Computed values

Crystal; Space group; Theory; Result
PbHgS2; R3m; PBE+D3(BJ); "cell volume V (hexagonal axes) 280.4 Å³; number of atoms in the cell 12"
Tl2Mo4O13; P63; r2SCANh; "unit cell volume 665.0 Å³; number of formula units Z 2"
MnSi2; I4/mcm; PBEsol; "cell volume V 146.7 Å³; number of atoms in the cell 12"
Ca2LaPt2PdGe3; Amm2; HSE06; "unit cell volume 364.3 Å³; number of formula units Z 2"
Bi2MoO6; Fmm2; r2SCAN+rVV10; "volume of the conventional unit cell 491.4 Å³; number of atoms in the cell 36"
HfTaFe3Be; P-3m1; r2SCAN; "conventional cell volume 158.0 Å³; number of atoms in the cell 12"
Hg4ZnSeTe4; R3m; N12; "unit cell volume (hexagonal axes) 983.2 Å³; number of formula units Z 3"
MgHf2Ni4Al; P-3m1; PBEsol; unit cell volume (8 atoms) 115.0 Å³
AgCuTeO4; I-4; PBEsol; "unit-cell volume 204.8 Å³; number of formula units Z 2"
FrK3Te2; Pmc21; r2SCAN+rVV10; volume of the conventional unit cell (12 atoms) 518.2 Å³
NiCuAl; Imm2; optPBE-vdW; "unit cell volume 73.84 Å³; number of atoms in the cell 6"
Ge2SiC; P3m1; r2SCAN; "cell volume V 142.7 Å³; number of formula units Z 2; volume per atom 17.83 Å³"